DFT results

formula; symmetry; system; functional; remark; surface energy per unit area [J m⁻²]
InCoTe₂ (311̄); C2; -; r2SCAN+rVV10; -; 0.44
Si₃P₄ (210); Pmn2₁; -; DFT (r2SCAN); -; 0.92
Ti₂Sc₂O₇ (210); Fd3̄m; -; DFT (r2SCAN); perhaps lowered by a distortion; 1.18
calcium zirconium phosphate (CaZr₄(PO₄)₆); R3̄; (011̄2) facet, top layer P, then O; DFT (r2SCAN); -; 1.75
AgMo6S8; R-3; (11-20) surface, ending in S over MoS; DFT (r2SCAN); -; 0.57
In₂NiO₄ (121); Imma; -; DFT (r2SCAN); -; 1.33
KLa2Te3; P-3m1; (10-13) surface; r2SCAN+rVV10; -; 0.49
chromium monogermanide (CrGe); P2₁3; (110) facet, top layer Ge, then CrGe; DFT (r2SCAN); -; 1.02
GaZn₃Ca (103); I4mm; -; DFT (r2SCAN); -; 0.94
GaZn₃Sc₄ (011̄8); R3̄m; -; DFT (r2SCAN); -; 1.44
Sc3AuGa2; P4/mmm; (110) surface, 7.2 Å film; DFT (r2SCAN); -; 1.23
calcium tantalum oxynitride (CaTaO₂N); Pmc2₁; (010) facet, top layer 2 O, then O; DFT (r2SCAN); -; 1.28
SnZrPd₂ (100); Fm3̄m; top layer half a plane of Pd, then ZrSn; DFT (r2SCAN); -; 1.65
Co2SbO6; P-31m; (2-1-12) surface; r2SCAN+rVV10; -; 1.87
arsenic(II) sulfide (As₄S₄); C2/c; (001) facet; r2SCAN+rVV10; -; 0.17
Ba3MgIr2O9; P63/mmc; (10-12) surface; DFT (r2SCAN); -; 1.04